Simulation summary

rhombohedral LaAlO3(10-14) with a L12 ScRh3(110) overlayer by r2SCAN+rVV10 -> shortest distance across 1.99 Å, interface dipole 0.02 eV
tetragonal TaP(001) with a cubic ScPt3(110) overlayer by r2SCAN+rVV10 -> shortest distance across 2.41 Å
orthorhombic Sb2S3(100) with a cubic YZn(100) overlayer by r2SCAN+rVV10 -> shortest distance across 2.53 Å, interface dipole -1.38 eV
orthorhombic Ba2ZnBi2(110) with a hexagonal C(0001) overlayer by r2SCAN+rVV10 -> shortest distance across 3.10 Å, interface dipole 1.81 eV
orthorhombic HfGeTe4(010) with a cubic TiW(110) [bcc (110)] overlayer by r2SCAN+rVV10 -> shortest distance across 2.62 Å, interface dipole 0.29 eV
cubic TiPtSn(110) with a hexagonal MnBi(10-10) overlayer by r2SCAN+rVV10 -> shortest distance across 2.79 Å, interface dipole -0.01 eV
Pnnm Pd2B(110) on R-3m Bi2Se3(0001) by r2SCAN+rVV10 -> shortest distance across 2.53 Å, interface dipole -0.339 eV
cubic Bi2Sn2O7(110) with a B2 YAg(110) overlayer by r2SCAN+rVV10 -> shortest distance across 2.10 Å, interface dipole -1.06 eV
tetragonal AgAuF4(101) with an orthorhombic Ti3B4(001) overlayer by r2SCAN+rVV10 -> shortest distance across 1.94 Å, interface dipole -3.10 eV
tetragonal CuBSe2(110) with a cubic TiN(100) overlayer by r2SCAN+rVV10 -> shortest distance across 2.72 Å, interface dipole -1.07 eV
orthorhombic InSbS3(001) with a cubic TiN(100) overlayer by r2SCAN+rVV10 -> shortest distance across 2.50 Å, interface dipole -1.64 eV
zinc-blende AlSb(100) with a tetragonal TiAlN2(001) [rock salt (100)] overlayer by r2SCAN+rVV10 -> shortest distance across 2.02 Å, interface dipole -2.51 eV
orthorhombic CaTiO3(010) with a cubic YZn(100) overlayer by r2SCAN+rVV10 -> shortest distance across 2.26 Å, interface dipole -0.574 eV
zinc-blende AlSb(111)B with a body-centered tetragonal In(101) overlayer by r2SCAN+rVV10 -> shortest distance across 2.78 Å, interface dipole -0.39 eV
triclinic HfZrO4(101) [baddeleyite (-101)] with a hexagonal Pd2Si(10-10) overlayer by r2SCAN+rVV10 -> shortest distance across 1.66 Å
tetragonal Bi2O2Se(112) with an α2-Ti3Al(10-10) overlayer by r2SCAN+rVV10 -> shortest distance across 1.85 Å